Computed values

Compound, Space group, Functional, Interband contribution to ε2 at 3 eV, Interband contribution to ε2 at 5 eV
ordered Ta1.5Nb0.5Os, Cmmm, r2SCAN meta-GGA, 25, 15